{"compound": "(1 1 0)-oriented ZnHfTa2O8 surface", "space_group": "P-421m, tetragonal", "method": "band alignment (HSE06, as a correction to r2SCAN)", "HSE06 conduction band offset relative to cubic SiC [eV]": 0.58, "HSE06 valence band offset (hole barrier) from cubic SiC [eV]": 1.79, "HSE06 barrier height min(Φe, Φh) from SiC (cubic) for the most stable surface orientation [eV]": 0.58}